InGa2AlO6 (R3) by DFT (PBEsol) -> unit cell volume (hexagonal axes) 302.4 Å³, number of atoms in the cell 30
Na2NiH4 (I4/mmm) by DFT (r2SCAN) -> unit cell volume 166.0 Å³, number of atoms in the cell 14, volume per atom 11.86 Å³
nitronium nitrate (nitrogen pentoxide) (P6_3/mmc) by r2SCAN+rVV10 -> unit cell volume (Z = 2) 158.3 Å³, volume per atom 11.31 Å³
In2AlBAs4 (Amm2) by DFT (r2SCAN) -> unit cell volume (16 atoms) 368.0 Å³
HgZnS2 (Pmn2_1) by DFT (r2SCAN) -> unit cell volume 179.9 Å³, number of formula units Z 2
AgS4Br (I4_1/a) by WC -> unit cell volume 610.8 Å³, number of formula units Z 4
Ba3Sr2CaPd3Ag3 (C2) by hybrid DFT (HSE06) -> unit cell volume (24 atoms) 753.6 Å³
ThOHI (R-3m) by DFT (LDA) -> unit cell volume (hexagonal axes) 451.8 Å³, number of atoms in the cell 24, volume per atom 18.82 Å³
ordered Sn0.25Si0.125Ge0.625 (Cm) by GFN1-xTB (tight binding) -> unit cell volume 410.4 Å³, number of atoms in the cell 16
scandium nitride (P6_3/mmc) by DFT (LDA) -> unit cell volume 51.52 Å³, number of formula units Z 2
Tl-1212 TlSr2YCu2O7 by DFT (r2SCAN) -> unit cell volume 172.2 Å³, number of atoms in the cell 13
ZnMn4Fe2O7 (P-1) by r2SCAN+U -> unit cell volume (14 atoms) 148.3 Å³
B1 scandium antimonide by hybrid DFT (HSE06) -> unit cell volume (Z = 4) 201.8 Å³
C6H8N8O8 (C2/m) by rVV10 -> unit cell volume (60 atoms) 569.9 Å³
C6H8B2Te4 (P-1) by HSE06+D3 -> unit cell volume 353.3 Å³, number of atoms in the cell 20
YAuF6 (Pna2_1) by DFT (r2SCAN) -> unit cell volume 490.6 Å³, number of atoms in the cell 32
La6IrAg2 (P2_1/c) by DFT (r2SCAN) -> unit cell volume 595.4 Å³, number of formula units Z 2
WSTe (P-3m1) by rVV10 -> unit cell volume (6 atoms) 134.3 Å³, volume per atom 22.38 Å³
RhNiAgIn3 (Amm2) by BEEF-vdW -> unit cell volume (Z = 2) 216.7 Å³
Ag5Zn4Al (P4/mmm) by r2SCAN+SOC -> unit cell volume (10 atoms) 156.0 Å³
ordered Cd0.5Hg0.5Se (R3m) by DFT (PBEsol) -> unit cell volume (hexagonal axes) 341.8 Å³, number of atoms in the cell 12, volume per atom 28.48 Å³
Cs2SO3 (P-3m1) by OFR2 -> unit cell volume 274.0 Å³, number of formula units Z 2
Li3Tb2SbS6 (C2/m) by DFT (r2SCAN) -> unit cell volume 493.4 Å³, number of formula units Z 2
sodium orthovanadate (I-42m) by r2SCAN+U -> unit cell volume 235.7 Å³, number of atoms in the cell 16, volume per atom 14.73 Å³